DFT results

Crystal & Symmetry & Theory & Result \\
\hline
niobium dioxychloride & Ama2 & r2SCAN+rVV10 & lowest optical vibration 58 cm⁻¹; highest vibration at Γ, with the longitudinal shift 929 cm⁻¹; total width of the hyperbolic ranges 632 cm⁻¹; lowest polar vibration 129 cm⁻¹ \\
bismuth(III) fluoride & Pmmn & r²SCAN & lowest optical vibration -115 cm⁻¹ \\
AgLuCa$_{2}$Se$_{4}$ & Cmmm & r2SCAN+rVV10 & lowest optical vibration 26 cm⁻¹; highest vibration at Γ, with the longitudinal shift 260 cm⁻¹; frequency of Ag in step with its own copies 39 cm⁻¹ \\
ordered PbBr$_{0.5}$Cl$_{1.5}$ & P2$_{1}$/m & r2SCAN+rVV10 & lowest optical vibration 27 cm⁻¹; top vibration frequency 224 cm⁻¹ \\
α-lithium boronitride & - & r2SCAN+rVV10 & lowest optical vibration 103 cm⁻¹; highest vibration at Γ, with the longitudinal shift 1799 cm⁻¹; total width of the hyperbolic ranges 334 cm⁻¹ \\
ZrS$_{2}$C$_{2}$N$_{2}$Cl$_{2}$ & P-1 & r2SCAN+D4 & lowest optical vibration 48 cm⁻¹; highest vibration at Γ, with the longitudinal shift 2166 cm⁻¹; total width of the hyperbolic ranges 304 cm⁻¹; lowest polar vibration 74 cm⁻¹ \\
ThOS & P4/nmm & r2SCAN+rVV10 & lowest optical vibration 95 cm⁻¹; highest vibration at Γ, with the longitudinal shift 585 cm⁻¹; total width of the hyperbolic ranges 336 cm⁻¹ \\
Bi(BF4)F2 & Cm & r2SCAN+rVV10 & lowest optical vibration 22 cm⁻¹; highest vibration at Γ, with the longitudinal shift 1238 cm⁻¹; total width of the hyperbolic ranges 458 cm⁻¹; lowest polar vibration 22 cm⁻¹ \\
Pb$_{2}$GeS$_{4}$ & P2$_{1}$/c & r2SCAN+rVV10 & lowest optical vibration 28 cm⁻¹; highest vibration at Γ, with the longitudinal shift 419 cm⁻¹ \\
lithium tetrachloroiodate & P-1 & r2SCAN+D4 & lowest optical vibration 18 cm⁻¹; highest vibration at Γ, with the longitudinal shift 337 cm⁻¹; total width of the hyperbolic ranges 287 cm⁻¹; lowest polar vibration 18 cm⁻¹ \\
PdSi$_{3}$P$_{4}$ & I-42m & r2SCAN+rVV10 & lowest optical vibration 103 cm⁻¹; highest vibration at Γ, with the longitudinal shift 523 cm⁻¹ \\
Gd2IrPtH4 & Amm2 & r²SCAN & lowest optical vibration 86 cm⁻¹; highest vibration at Γ, without the longitudinal shift 1847 cm⁻¹; frequency of H in step with its own copies 1227 cm⁻¹ \\